| Formula | Space group | Method | Result |
|---|---|---|---|
| Sm3CuO | Cmcm | r2SCAN meta-GGA | unit cell volume (20 atoms) 432.8 Å³; volume per atom 21.64 Å³ |
| Ni5Cu2Zn6 | No. 217 | r2SCAN meta-GGA | unit cell volume 624.5 Å³; number of formula units Z 4 |